First-principles data

intermetallic Zr3FeOs5 (R-3m) | PBE | total magnetic moment per atom: 0.00 μB per atom
Mn3Fe2Se6 (P-3m1) | r2SCAN | density: 5.13 g cm⁻³ | cohesive energy: 3.76 eV per atom
tantalum tungsten molybdenum phosphide TaWMoP3 (P-6) | PBEsol | softest optical mode frequency at q = 0 (negative if unstable): 146.8 cm^-1 | basal-plane ρ_e-ph at 300 K: 20.99 micro-ohm cm | 300 K lattice-scattering resistivity along c: 14.24 micro-ohm cm | λ_ep: 0.232 | 300 K electron mean free path: 11.56 nm
vanadium dioxide (Pbcn), double counting: following, kelvin: 600 | PBEsol+DMFT at 600 K, paramagnetic | PM-state E_gap (DMFT): 0.0 eV | mass enhancement m*/m from DFT+DMFT: 2.5 | γ_DMFT per f.u.: 21.9 mJ/(mol K²) | largest PM-state long-lived site magnetic moment along one axis calculated with DMFT: 0.7 μB | maximum root-mean-square z component of the instantaneous local moment in DMFT: 1.58 μB; vs experiment: VO2 (P21/c): band gap = 0.7 eV (300 K)
intermetallic Lu4RuOs (Cmmm) | r2SCAN | density: 11.95 g cm⁻³ | formation energy ΔE_cp relative to the most competing phases: -3 meV atom⁻¹ | cohesive energy: 5.68 eV per atom | electronic DOS g(E_F): 0.37 per eV per atom
WO3 (Amm2) | r2SCAN | density: 6.89 g cm⁻³ | formation energy ΔE_cp relative to the most competing phases: 12 meV atom⁻¹ | cohesive energy: 6.40 eV per atom; vs experiment: WO3 (P21/c): density = 7.16 g/cm³, cohesive energy = 2439.8 kJ/mol (enthalpy of atomisation at 298.15 K)
intermetallic AlWMoNi (F-43m) | EAM (force field) | softest optical mode frequency at q = 0 (negative if unstable): 170.4 cm^-1
galena (PbS) (Fm-3m), +2.4% uniaxial strain along [001] | PBE | calculated band-gap energy: 0.35 eV; vs experiment: unstrained PbS (Fm-3m): band gap = 0.4 eV (298 K)
α-NiS (P63/mmc) | PBEsol | lattice parameter a: 3.406 Å | c-axis lattice parameter: 5.074 Å | density: 5.914 g cm⁻³ | ⟨d_NN⟩: 2.340 Å | smallest first-neighbour distance of nickel: 2.340 Å | first-shell Ni bond distance (max.): 2.537 Å; vs experiment: a = 3.42, c = 5.3 Å (β, B8), density = 5.5 g/cm³ (NiAs type)
paraelectric hexagonal YMnO3 (P63/mmc) | r²SCAN+U | density: 5.10 g cm⁻³; vs experiment: YMnO3 (hexagonal, P63cm): density = 5.14 g/cm³ (single crystal)
Mo4S8I (P2/m) | r²SCAN+rVV10 | V/N: 21.1 Å^3/atom
HfReS2Se2 (P3m1), on the lattice of MoReS2Se2 | PBE+D3(BJ) | ⟨d_NN⟩: 2.483 Å | avg. NN distance at the Hf site (6 neighbors): 2.567 Å
aluminum hydride (R-3c) | PBE | electron effective mass: 0.30 m₀
mercury zinc sulfide HgZnS2 (P3m1) | LDA | m_h* (harmonic average over directions): 0.146 m₀
cesium bismuth selenide Cs2BiSe6 (R-3) | r²SCAN+rVV10 | V/N: 32.5 Å^3/atom
rubidium disulfide (P-62m) | r²SCAN+rVV10 | density: 2.88 g cm⁻³ | formation energy ΔE_cp relative to the most competing phases: -33 meV atom⁻¹ | cohesive energy: 3.06 eV per atom; vs experiment: Rb2S2 (phase not stated): density = 2.79 g/cm³
sodium hexafluorostannate (P4_2/mnm) | r2SCAN | density: 3.61 g cm⁻³ | cohesive energy: 4.13 eV per atom; vs experiment: Na2SnF6 (tetragonal): density = 3.64 g/cm³
intermetallic SrGa2Sn4 (Pm), element: Sr | PET-MAD, harmonic (on a structure that the potential relaxed and DFT didn't) | lowest Γ-point optical phonon frequency from a machine-learned potential (negative if imaginary): 42 cm^-1 | highest Γ-point phonon frequency without LO-TO splitting (machine-learning potential): 216 cm^-1 | lowest phonon frequency at cell-doubling wavevectors from a machine-learning potential (negative if imaginary): 33 cm^-1 | wavenumber of the largest imaginary mode from a machine-learned force field (written as negative, 0 if absent): 0 cm^-1 | highest phonon frequency from a machine-learned interatomic potential: 218 cm^-1 | average phonon frequency from a machine-learning interatomic potential: 119 cm^-1
Na2RuONBr5 (Pmn2_1), spin polarization neglected | r²SCAN+rVV10 | V/N: 25.6 Å^3/atom
actinium nitride (R3m) | r²SCAN+rVV10 | V/N: 21.1 Å^3/atom
WC-type tantalum arsenide | r2SCAN | E_f: -0.64 eV per atom
LaRuPH (P4/nmm) | r2SCAN | V/N: 16.4 Å^3/atom
TaW2H8 (P4/mmm) | r2SCAN | V/N: 7.2 Å^3/atom
2H-WSSe, 2D sheet, 4-layer-thick film | LDA | cleaving energy: 0.28 J/m²
beryllium telluride (F-43m), ε_biax = +2.25% in the (001) plane | PET-OMAD-S (machine-learned potential) | energy difference ΔE with respect to the unstrained lattice: 6.810 meV atom⁻¹ | average in-plane stress (tensile positive): 2.142 GPa
thallium nickel chloride TlNiCl3 (Pm-3m), transition: Néel | r²SCAN+U fit to orders, mean field | Néel temperature in the mean-field approximation from a fit to the energies of magnetic configurations: 485 K
InGaSeTe (P3m1), 2D sheet, 3-layer-thick film | LDA | cleaving energy: 0.16 J/m²
EuIr5 (P6/mmm) | r2SCAN | bulk elastic modulus: 235 GPa
niobium molybdenum beryllium boride NbMoBeB2 (Cmcm) | r2SCAN | E_f: -0.54 eV per atom
zinc-blende BeS (F-43m), at 6 GPa | HSE06 | calculated band-gap energy: 3.91 eV; vs experiment: BeS (F-43m) at ambient pressure: band gap = 5.5 eV
cesium niobium vanadium bromide Cs2NbVBr6 (P-3m1), element: Nb | r²SCAN+U+rVV10 | electric field gradient V_zz at the Nb site: -0.04 10²¹ V/m² | field-gradient asymmetry (V_xx − V_yy)/V_zz at the Nb nucleus: 0.34 | quadrupole coupling of ⁹³Nb: 0.31 MHz | highest ⁹³Nb NQR transition frequency ν_NQR: 0.05 MHz
tavorite-type basic ferric sulfate (C2/c) | r²SCAN+rVV10 | density: 3.27 g cm⁻³ | formation energy ΔE_cp relative to the most competing phases: -10 meV atom⁻¹ | cohesive energy: 4.56 eV per atom